Task: estimate the r2SCAN result for the (121) surface of ZrVW (space group Imma) (remark: on (121), O nearest to V and Zr, H to W).
Answer: barrier to splitting adsorbed H2O in r2SCAN 0.17 eV and transition-state energy for splitting H2O in r2SCAN -0.853 eV